Cs2ZnSn3Se8 (No. 19) | DFT-LDA | volume of the unit cell 1673 Å³ | number of formula units Z 4
Zn5SeS4 (I-4m2) | r²SCAN | cell volume V (20 atoms) 403.6 Å³
Ti7CrC8 (No. 225) | r²SCAN | unit cell volume (64 atoms) 637.4 Å³
Ca2AuGe (No. 38) | GGA-PBEsol | unit cell volume 193.7 Å³ | number of atoms in the cell 8 | volume per atom 24.21 Å³
WPN3 (No. 189) | r²SCAN | cell volume V 203.2 Å³ | number of formula units Z 4
Ti5Ni6Al (No. 71) | GGA-PBEsol | cell volume V 307.0 Å³ | number of atoms in the cell 24 | volume per atom 12.79 Å³
FeZn2 (Cmcm) | r²SCAN | cell volume (12 atoms) 156.6 Å³
K3EuV2O8 (No. 11) | r²SCAN | volume of the conventional unit cell (Z = 2) 437.9 Å³
Zr3NbGa2C2 (No. 156) | PET-OMat-S (machine-learned potential) | volume of the unit cell 131.5 Å³ | number of atoms in the cell 8 | volume per atom 16.44 Å³
ZrCuAgSi2 (No. 22) | r²SCAN | volume of the conventional unit cell (20 atoms) 312.6 Å³
LiNO3 (R3m) | r2SCAN+D3(BJ) | unit-cell volume (hexagonal axes) 159.8 Å³ | number of formula units Z 3
MgPd3P2 (No. 12) | r²SCAN | unit cell volume 566.3 Å³ | number of formula units Z 6 | volume per atom 15.73 Å³